Calculated properties

Fe11Si5 in Pm-3m; DFT-r2SCAN; unit cell volume (16 atoms): 169.6 Å³
Rb2TeCl4 in I4/mmm, no. 139; r²SCAN+rVV10; conventional cell volume: 460.5 Å³; number of formula units Z: 2
RuCo3Si4 in R3, no. 146; DFT-PBEsol; conventional cell volume (hexagonal axes, 24 atoms): 269.0 Å³
ZrTiBi in I4/mmm; DFT-r2SCAN; unit cell volume: 264.0 Å³; number of formula units Z: 4
Pb2Hf2P3Cl3 in P-6m2, no. 187; r²SCAN+SOC; unit-cell volume (Z = 1): 230.8 Å³
SiOS in Pnma, no. 62; rev-vdW-DF2; unit-cell volume: 217.2 Å³; number of formula units Z: 4
Mn3Pd5 in P2/m; DFT-r2SCAN; volume of the unit cell: 118.9 Å³; number of atoms in the cell: 8; volume per atom: 14.86 Å³
Y2Ni12Si7 in P-6, no. 174; DFT-r2SCAN; unit cell volume (Z = 1): 264.2 Å³
Pt3AuB in P-62m, no. 189; DFT-r2SCAN; conventional cell volume: 215.2 Å³; number of formula units Z: 3
Zr2As3NS12 in Pm, no. 6; DFT-r2SCAN; volume of the unit cell: 455.5 Å³; number of atoms in the cell: 18
Sc5AsSe4 in Immm, no. 71; r²SCAN+rVV10; unit cell volume: 403.6 Å³; number of atoms in the cell: 20
ScPdAuZn in F-43m, no. 216; DFT-PBEsol; volume of the conventional unit cell (16 atoms): 258.8 Å³; volume per atom: 16.17 Å³
zircon terbium orthovanadate; revTPSS; cell volume (Z = 4): 325.0 Å³; volume per atom: 13.54 Å³
PbZn3TeSSe2 in Cm, no. 8; PBEsol+D3(BJ); volume of the unit cell: 383.6 Å³; number of formula units Z: 2
Y4CNO2 in I4/mmm; DFT-PBEsol; volume of the unit cell: 228.6 Å³; number of atoms in the cell: 16
Ta3AlC2 MAX phase; r²SCAN+SOC; unit-cell volume (12 atoms): 158.3 Å³
IrPt3Al4 in Pm, no. 6; DFT-PBE; conventional cell volume (8 atoms): 123.3 Å³; volume per atom: 15.41 Å³
FeS2O6F2 in P-1, no. 2; r²SCAN+U; volume of the unit cell (11 atoms): 153.7 Å³
ThBe2Ge2 in P-3m1; DFT-r2SCAN; volume of the conventional unit cell: 93.25 Å³; number of formula units Z: 1
Ra6LuAc(BO3)6 in R-3, no. 148; PBE0; conventional cell volume (hexagonal axes, Z = 3): 1510 Å³
BaMg2PtZn in I4mm, no. 107; DFT-r2SCAN; unit-cell volume: 242.6 Å³; number of atoms in the cell: 10
cubic strontium ferrate(IV) in Pm-3m, no. 221; PBE+U; unit cell volume: 58.80 Å³; number of atoms in the cell: 5
LaZrCo2Pb2 in P-3m1, no. 164; DFT-PBEsol; unit cell volume: 127.3 Å³; number of atoms in the cell: 6
TaSnTe4 in P2/m; PBE+D3(BJ); conventional cell volume (Z = 1): 175.4 Å³
FeCo6Ga5 in Cmmm, no. 65; DFT-r2SCAN; volume of the unit cell: 279.4 Å³; number of formula units Z: 2; volume per atom: 11.64 Å³
La3YO in Pm-3m, no. 221; DFT-HSE06; unit-cell volume: 140.3 Å³; number of formula units Z: 1; volume per atom: 28.06 Å³
Sr2CuO3 in Immm; DFT (LDA); cell volume (Z = 2): 165.2 Å³
MgHg2ZnS4 in I-4, no. 82; DFT-r2SCAN; volume of the conventional unit cell (16 atoms): 373.8 Å³
Ga5As3Se3 in Pmm2; DFT-HSE06; cell volume: 267.0 Å³; number of atoms in the cell: 11
Rb2K2ZnBi2 in R-3m, no. 166; DFT-PBEsol; cell volume V (hexagonal axes): 951.9 Å³; number of formula units Z: 3; volume per atom: 45.33 Å³
Ga4Cl7 in R-3m, no. 166; DFT-PBEsol; conventional cell volume (hexagonal axes, 66 atoms): 1704 Å³
Sc4CuAgAl2 in P4/mmm, no. 123; SevenNet-l3i5 (machine-learned potential); volume of the unit cell: 156.4 Å³; number of formula units Z: 1; volume per atom: 19.55 Å³